Calculated properties

Formula & Symmetry & System & Theory & Result \\
\hline
monoclinic lanthanum cobalt titanium sulfide La2CoTiS5 & P21/c & - & r2SCAN+rVV10 & highest magnetic moment on any atom 1.72 μ_B; saturation magnetisation μ_0M_s 0.00 T \\
rhombohedral Sr-Mg-Zn compound Sr3Mg2Zn7 & R-3m & - & DFT-r2SCAN & spectral extent of optical hyperbolicity 0.00 eV; interband ε_2 averaged over 800–2500 nm 49 \\
LuYO3 & R-3 & O vacancy & the study of a defect (r2SCAN, against HSE06's band edges) & defect formation energy E_f (E_F at midgap, most favorable chemical potentials) -0.63 eV \\
Sc2In2YN5 & R3m & - & PET-OMat-S (machine-learned potential) & lowest zone-centre optic mode frequency (negative when imaginary) 75.82 1/cm \\
orthorhombic cesium protactinium plutonium oxide CsPaPuO6 & Imma & - & DFT-r2SCAN & energy above the convex hull 54 meV/atom; cohesive energy (E_coh) 6.07 eV per atom; density 6.66 g/cc; formation enthalpy with spin-orbit coupling -3.097 eV per atom \\
monoclinic Ba(BF4)2 & C2/m & - & DFT-r2SCAN & position of the strongest infrared absorption band 1083 1/cm; absolute infrared intensity of the most intense band 1652 km/mol; ΣI_IR 4768 km/mol; highest polar longitudinal optical phonon frequency 1215 1/cm \\
triclinic Cd2SiGePSbAs2 & P1 & - & MS0 & hole conductivity effective mass (directional harmonic mean) 0.121 m_0; mixing energy relative to Cd2Si2PSbAs2 and Cd2Ge2PSbAs2 in the C2 structure 0.157 meV/atom \\
CsYCuBr6 & P1 & - & r2SCAN+rVV10 & DOS effective mass m_d* of the conduction band 5.7 m_0; conduction-band effective DOS at 300 K 3.4e+20 per cm³; separation between the lowest conduction band and the next one of the same spin 3.35 eV; exchange splitting between the conduction band minima of the two spin channels 3.42 eV; effective mass (holes) 4.1 m_0; hole density-of-states effective mass 2.7 m_0 \\
rhombohedral palladium telluride PdTe(11-20) & R3m & film 11.0 angstroms in thickness & DFT-HSE06 & vacuum work function 5.15 eV \\
FeCo2Pd6 & C2/m & - & DFT-r2SCAN & orbital-resolved DOS at E_F for Fe 3d (eV⁻¹ per Fe atom) 0.44; orbital-resolved DOS at E_F for Co 3d (eV⁻¹ per Co atom) 0.79; orbital-resolved DOS at E_F for Pd 4d (eV⁻¹ per Pd atom) 0.44 \\
monoclinic gadolinium oxide GdO2 & C2/m & - & DFT-r2SCAN & vibrational free energy at 50 K 58 meV/atom; vibrational free energy at 100 K 56 meV/atom; vibrational free energy at 200 K 46 meV/atom; vibrational free energy at 298 K 27 meV/atom; vibrational free energy at 600 K -68 meV/atom; vibrational free energy at 1000 K -251 meV/atom \\
orthorhombic cesium iron selenide CsFe2Se3 & Cmcm & - & r2SCAN+rVV10 & vibrational free energy at 50 K 26 meV/atom; vibrational free energy at 100 K 20 meV/atom; vibrational free energy at 200 K -5 meV/atom; vibrational free energy at 298 K -42 meV/atom; vibrational free energy at 600 K -195 meV/atom; vibrational free energy at 1000 K -459 meV/atom \\